La3Rh2(CN)2N (I4/mmm) by r²SCAN → hyperbolic bandwidth 0.00 eV, average interband contribution to Im(ε) in the 800–2500 nm range 9.9